First-principles data

GaGeNSr<sub>2</sub> in P2<sub>1</sub>/m by HSE06 with spin–orbit coupling => undoped Seebeck coefficient (third, 600 K) -134 μV/K, undoped Seebeck coefficient (third, 900 K) -179 μV/K
Rb3NpPu2Se6 in C2/m by r2SCAN+rVV10 => net moment 1.17 μB per atom
ErK<sub>2</sub>NdSe<sub>4</sub> in P2/m by r2SCAN+rVV10 shifted to the HSE06 gap => refractive index at long wavelengths 2.29, electronic permittivity 5.25, refractive index at 589 nm 2.45, birefringence at long wavelengths 0.136, birefringence at 589 nm 0.191, onset of direct absorption at 1 per μm 3.25 eV
α-Ga2O3 in R-3c, F on O's site by r2SCAN with HSE06 band edges (remark: further charges may be stable) => transition level above valence band (+1/0) 4.60 eV, transition level below conduction band (+1/0) 0.02 eV